crystal  symmetry  method  result
Mn5Ge  Cmmm  r2SCAN  cell volume V (12 atoms) 167.2 Å³; volume per atom 13.93 Å³
hexagonal Sb  P63/mmc, no. 194  r2SCAN  cell volume V 59.56 Å³; number of atoms in the cell 2
tetragonal Mn4SiSe2  I4/mmm, no. 139  r2SCAN  cell volume V 297.4 Å³; number of formula units Z 2
rhombohedral SrBiO3  R3, no. 146  N12  cell volume V (hexagonal axes, Z = 6) 483.7 Å³
monoclinic La3AuO6  P21/c, no. 14  r2SCAN  cell volume V (Z = 2) 335.6 Å³
orthorhombic Ti2SiGe  Pmmm, no. 47  PBE  cell volume V 61.81 Å³; number of atoms in the cell 4
tetragonal Rh8PtAu  P4/mmm, no. 123  r2SCAN  cell volume V (10 atoms) 142.6 Å³; volume per atom 14.26 Å³
Ni2GaSi3  Pn-3m  revTPSS  cell volume V 158.6 Å³; number of atoms in the cell 12